Calculated properties

Q: What does PBE+D3(BJ) give for CdI2-type MgI₂?
A: The cell volume V (Z = 1) is 100.5 Å³.

Q: What does DFT (r2SCAN) give for tetragonal Sm₂MoSiO₈ in I-4m2, no. 119?
A: The cell volume V is 336.0 Å³ and the number of atoms in the cell is 24.

Q: What does r2SCAN+D3(BJ)-ATM give for hexagonal CuAg in P6/mmm, no. 191?
A: The cell volume V (Z = 3) is 97.85 Å³ and the volume per atom is 16.31 Å³.

Task: estimate the vdW-DF-cx result for MgNH in P4/nmm.
Answer: cell volume V (6 atoms) 64.74 Å³ and volume per atom 10.79 Å³

Q: What does r2SCAN+rVV10 give for monoclinic Zr₅S₉F₂ in Cm, no. 8?
A: The cell volume V (32 atoms) is 688.6 Å³.

Task: estimate the PET-OMat-S (machine-learned potential) result for trigonal Mg₂Zn₂S₃Se in P3m1, no. 156.
Answer: cell volume V 180.4 Å³, number of formula units Z 1 and volume per atom 22.54 Å³

Task: estimate the DFT (PBEsol) result for rhombohedral InBAsSb in R3m, no. 160.
Answer: cell volume V (hexagonal axes, Z = 3) 272.2 Å³

Q: What does DFT (r2SCAN) give for Ba2Nb5V3O11N in Amm2?
A: The cell volume V (44 atoms) is 542.5 Å³.

Q: What does DFT (r2SCAN) give for Heusler TiCu₂Al?
A: The cell volume V is 213.9 Å³ and the number of formula units Z is 4.

Task: estimate the PET-OMAD-S (machine-learned potential) result for monoclinic ordered ZnS₀.₇₅Se₀.₂₅ in Pm, no. 6.
Answer: cell volume V 159.8 Å³ and number of atoms in the cell 8

Q: What does DFT (r2SCAN) give for Ti2SiN4 in P21/c?
A: The cell volume V (Z = 8) is 633.4 Å³.

Task: estimate the BEEF-vdW result for monoclinic TiAl in Cm, no. 8.
Answer: cell volume V 195.9 Å³ and number of atoms in the cell 12